Al3SiCP2N [P1]
functional: hybrid DFT (HSE06)
unit cell volume: 235.5 Å³
number of formula units Z: 2